According to r2SCAN+rVV10, orthorhombic In2 Pt3 Sb1 (Cmcm) has a mass per unit volume of 12.90 g/cm3, a signed distance to the hull of all other phases (positive above) of -17 meV per atom, an E_coh of 5.00 eV/atom and a N(EF) of 0.37 per eV per atom.